First-principles data

Q: What does r2SCAN+rVV10 give for monoclinic F₅PbY (P2₁/m)?
A: The cell volume (14 atoms) is 187.7 Å³.

Q: What does DFT (r2SCAN) give for orthorhombic Cu₆MnSn (Amm2)?
A: The cell volume V is 212.0 Å³ and the number of formula units Z is 2.

Task: estimate the PET-OMAD-S (machine-learned potential) result for trigonal BGaP₂ (P3m1).
Answer: volume of the unit cell 62.05 Å³ and number of atoms in the cell 4

Q: What does DFT-PBEsol give for orthorhombic Cu₃Pd₃V₂ (Fmmm)?
A: The cell volume (Z = 4) is 425.8 Å³ and the volume per atom is 13.31 Å³.

Q: What does DFT-PBEsol give for tetragonal ordered PbZr₀.₅Ti₀.₅O₃ (P4mm)?
A: The volume of the conventional unit cell is 135.4 Å³ and the number of atoms in the cell is 10.

Task: estimate the SevenNet-l3i5 (machine-learned potential) result for rhombohedral BaNbO₆Sc₂ (R32).
Answer: volume of the conventional unit cell (hexagonal axes) 414.7 Å³ and number of formula units Z 3

Q: What does hybrid DFT (HSE06) give for tetragonal Mg₂SnTi (P4/mmm)?
A: The volume of the unit cell is 78.51 Å³ and the number of atoms in the cell is 4.

Task: estimate the DFT (r2SCAN) result for CsLaCo2Ni2Ge4 (P-4m2).
Answer: cell volume V 208.0 Å³, number of formula units Z 1 and volume per atom 20.80 Å³

Q: What does hybrid DFT (HSE06) give for trigonal B₂GeMo₆ (P312)?
A: The volume of the unit cell (Z = 1) is 133.2 Å³.

Task: estimate the GFN1-xTB (tight binding) result for hexagonal ordered Si₀.₅Sn₀.₅ (P6₃mc).
Answer: unit cell volume 109.9 Å³, number of atoms in the cell 4 and volume per atom 27.49 Å³

Task: estimate the DFT (r2SCAN) result for RuMo3 (P21/m).
Answer: conventional cell volume (Z = 2) 122.8 Å³

Task: estimate the DFT (r2SCAN) result for triclinic Si₇SnZr₈ (P1̄).
Answer: volume of the unit cell 586.9 Å³ and number of formula units Z 2

Task: estimate the DFT (r2SCAN) result for rhombohedral F₆SrTi (R3̄m).
Answer: conventional cell volume (hexagonal axes, 24 atoms) 309.9 Å³

Q: What does MACE-MPA-0 (machine-learned potential) give for tetragonal InOSc₂Zr (P4/mmm)?
A: The unit-cell volume (Z = 1) is 90.80 Å³.

Task: estimate the DFT (r2SCAN) result for monoclinic B₂BaBe₂O₆ (C2/c).
Answer: conventional cell volume (Z = 4) 465.1 Å³

Q: What does DFT (r2SCAN) give for monoclinic S₂Ti (C2/m)?
A: The unit-cell volume is 349.5 Å³ and the number of atoms in the cell is 18.

Task: estimate the DFT-PBEsol result for tetragonal Ga₂Te₅ (I4/m).
Answer: unit cell volume (Z = 2) 421.9 Å³

Q: What does DFT (r2SCAN) give for orthorhombic B₂NbO₁₂Ta₂Tl₃ (Amm2)?
A: The volume of the conventional unit cell (Z = 2) is 538.2 Å³.

Q: What does DFT (r2SCAN) give for orthorhombic Mg₂SSe₂Zn (Cmc2₁)?
A: The unit-cell volume (24 atoms) is 572.9 Å³ and the volume per atom is 23.87 Å³.

Q: What does RPBE give for 1T-TiTe2 (P-3m1) (remark: it relaxed far from the starting structure)?
A: The unit cell volume is 115.5 Å³ and the number of atoms in the cell is 3.

Q: What does DFT-PBEsol give for orthorhombic CGe₂Sn₃ (Imm2)?
A: The unit cell volume is 282.3 Å³, the number of atoms in the cell is 12 and the volume per atom is 23.53 Å³.

Q: What does DFT-PBEsol give for orthorhombic CdHg₃SSe₃ (Amm2)?
A: The volume of the unit cell is 446.5 Å³, the number of formula units Z is 2 and the volume per atom is 27.91 Å³.

Q: What does DFT-PBEsol give for PtNi2Al3 (Fmm2)?
A: The unit cell volume (Z = 4) is 319.3 Å³.

Task: estimate the PET-OMat-S (machine-learned potential) result for rhombohedral CuMn (R3̄m) (remark: not the ground state).
Answer: volume of the conventional unit cell (hexagonal axes, Z = 3) 72.50 Å³ and volume per atom 12.08 Å³